DFT results

Formula; Space group; System; Functional; Remark; Result
Mg3HfTi2Ag6; Cmmm, No. 65; -; SCAN; -; magnetic moment per atom 0.3 Bohr magnetons per atom
HfZr2NiIr2Ga3; Amm2, No. 38; -; DFT (r2SCAN); -; "principal EFG component V_zz at the Zr site 6.46 ×10²¹ V/m²; EFG asymmetry parameter η at the Zr site 0.39"
Ti3NbN2; Imma; -; SevenNet-l3i5 (machine-learned potential); without LO-TO splitting; top zone-centre optical mode 553 cm^-1
Ba3Hf2O7; I4/mmm, No. 139; self-localized hole; DFT (r2SCAN); -; "E_trap 0.48 eV; trap level above the valence band edge 1.46 eV; energy cost of the lattice distortion 0.98 eV; activation energy for hopping 0.06 eV"